DFT results

[r2SCAN meta-GGA] Y2Co15Cu2 (space group R-3m): unscreened plasma frequency = 3.80 eV, v_F,rms = 3.32 ×10⁵ m/s, product of electrical resistivity ρ and carrier mean free path λ = 15.9 ×10⁻¹⁶ Ω m², smallest intraband plasma frequency = 3.77 eV, ω_p,max = 3.87 eV, ρ_0λ along the best axis = 15.7 ×10⁻¹⁶ Ω m²
[r2SCAN meta-GGA] Sr2GaSn (space group Amm2): unscreened plasma frequency = 2.17 eV, v_F,rms = 4.29 ×10⁵ m/s, product of electrical resistivity ρ and carrier mean free path λ = 46.1 ×10⁻¹⁶ Ω m², smallest intraband plasma frequency = 0.94 eV, ω_p,max = 3.33 eV, ρ_0λ along the best axis = 19.9 ×10⁻¹⁶ Ω m²
[r2SCAN meta-GGA] Rh2SnP (space group Pmmn): unscreened plasma frequency = 4.70 eV, v_F,rms = 5.68 ×10⁵ m/s, product of electrical resistivity ρ and carrier mean free path λ = 14.1 ×10⁻¹⁶ Ω m², smallest intraband plasma frequency = 4.11 eV, ω_p,max = 5.60 eV, ρ_0λ along the best axis = 9.61 ×10⁻¹⁶ Ω m²
[r2SCAN meta-GGA] Ir1 Ni2 (space group I4/mmm): unscreened plasma frequency = 6.67 eV, v_F,rms = 4.54 ×10⁵ m/s, product of electrical resistivity ρ and carrier mean free path λ = 5.69 ×10⁻¹⁶ Ω m², smallest intraband plasma frequency = 4.95 eV, ω_p,max = 7.38 eV, ρ_0λ along the best axis = 4.66 ×10⁻¹⁶ Ω m²
[r2SCAN meta-GGA] Al6 Mn1 Ti1 (space group P4/mmm): unscreened plasma frequency = 2.62 eV, v_F,rms = 3.69 ×10⁵ m/s, product of electrical resistivity ρ and carrier mean free path λ = 29.1 ×10⁻¹⁶ Ω m², smallest intraband plasma frequency = 1.23 eV, ω_p,max = 3.09 eV, ρ_0λ along the best axis = 21.4 ×10⁻¹⁶ Ω m²
[r²SCAN+rVV10] Ag3SnSe2S2 (space group C2): unscreened plasma frequency = 2.48 eV, v_F,rms = 2.85 ×10⁵ m/s, product of electrical resistivity ρ and carrier mean free path λ = 25.2 ×10⁻¹⁶ Ω m², smallest intraband plasma frequency = 2.39 eV, ω_p,max = 2.53 eV, ρ_0λ along the best axis = 24.0 ×10⁻¹⁶ Ω m²
[r2SCAN meta-GGA] Fe1 Ge1 V1 (space group C2/m): unscreened plasma frequency = 2.66 eV, v_F,rms = 2.37 ×10⁵ m/s, product of electrical resistivity ρ and carrier mean free path λ = 17.6 ×10⁻¹⁶ Ω m², smallest intraband plasma frequency = 2.15 eV, ω_p,max = 3.08 eV, ρ_0λ along the best axis = 13.6 ×10⁻¹⁶ Ω m²
[r2SCAN meta-GGA] Pd1 Pt3 V2 (space group Pmm2): unscreened plasma frequency = 3.69 eV, v_F,rms = 3.85 ×10⁵ m/s, product of electrical resistivity ρ and carrier mean free path λ = 16.0 ×10⁻¹⁶ Ω m², smallest intraband plasma frequency = 2.56 eV, ω_p,max = 4.66 eV, ρ_0λ along the best axis = 11.8 ×10⁻¹⁶ Ω m²
[r2SCAN meta-GGA] Sr2Ni5B4 (space group C2/m): unscreened plasma frequency = 2.76 eV, v_F,rms = 3.09 ×10⁵ m/s, product of electrical resistivity ρ and carrier mean free path λ = 21.6 ×10⁻¹⁶ Ω m², smallest intraband plasma frequency = 1.74 eV, ω_p,max = 3.47 eV, ρ_0λ along the best axis = 13.7 ×10⁻¹⁶ Ω m²
[r²SCAN+rVV10] K2Po5 (space group C2/m): unscreened plasma frequency = 1.90 eV, v_F,rms = 7.78 ×10⁵ m/s, product of electrical resistivity ρ and carrier mean free path λ = 117 ×10⁻¹⁶ Ω m², smallest intraband plasma frequency = 0.73 eV, ω_p,max = 2.97 eV, ρ_0λ along the best axis = 54.4 ×10⁻¹⁶ Ω m²
[r2SCAN meta-GGA] Ru1 S1 Sn1 (space group P2₁/c): unscreened plasma frequency = 2.22 eV, v_F,rms = 2.92 ×10⁵ m/s, product of electrical resistivity ρ and carrier mean free path λ = 32.2 ×10⁻¹⁶ Ω m², smallest intraband plasma frequency = 1.79 eV, ω_p,max = 2.59 eV, ρ_0λ along the best axis = 23.7 ×10⁻¹⁶ Ω m²
[r2SCAN meta-GGA] Ti2NbSi2 (space group P4/mbm): unscreened plasma frequency = 3.43 eV, v_F,rms = 3.92 ×10⁵ m/s, product of electrical resistivity ρ and carrier mean free path λ = 17.4 ×10⁻¹⁶ Ω m², smallest intraband plasma frequency = 3.20 eV, ω_p,max = 3.84 eV, ρ_0λ along the best axis = 13.3 ×10⁻¹⁶ Ω m²
[r2SCAN meta-GGA] Pd1 Rh1 Y2 (space group P4/mmm): unscreened plasma frequency = 5.57 eV, v_F,rms = 6.27 ×10⁵ m/s, product of electrical resistivity ρ and carrier mean free path λ = 11.1 ×10⁻¹⁶ Ω m², smallest intraband plasma frequency = 5.43 eV, ω_p,max = 5.84 eV, ρ_0λ along the best axis = 10.8 ×10⁻¹⁶ Ω m²
[r2SCAN meta-GGA] Al1 Si4 Sr2 Zn3 (space group P4̄m2): unscreened plasma frequency = 4.79 eV, v_F,rms = 9.86 ×10⁵ m/s, product of electrical resistivity ρ and carrier mean free path λ = 23.6 ×10⁻¹⁶ Ω m², smallest intraband plasma frequency = 1.12 eV, ω_p,max = 5.81 eV, ρ_0λ along the best axis = 16.4 ×10⁻¹⁶ Ω m²
[r²SCAN+rVV10] Hf1 In1 Te2 (space group R3m): unscreened plasma frequency = 3.08 eV, v_F,rms = 4.80 ×10⁵ m/s, product of electrical resistivity ρ and carrier mean free path λ = 26.8 ×10⁻¹⁶ Ω m², smallest intraband plasma frequency = 2.01 eV, ω_p,max = 3.49 eV, ρ_0λ along the best axis = 21.1 ×10⁻¹⁶ Ω m²
[r2SCAN meta-GGA] Au1 Nb1 Ta3 (space group P1̄): unscreened plasma frequency = 3.02 eV, v_F,rms = 2.61 ×10⁵ m/s, product of electrical resistivity ρ and carrier mean free path λ = 15.3 ×10⁻¹⁶ Ω m², smallest intraband plasma frequency = 2.84 eV, ω_p,max = 3.12 eV, ρ_0λ along the best axis = 14.2 ×10⁻¹⁶ Ω m²